Calculated properties

compound  space group  theory  remark  net magnetic moment [μB per formula unit]
Li2Ca2NdYF12  Pc, monoclinic  r2SCAN0  4f moments left out  0.00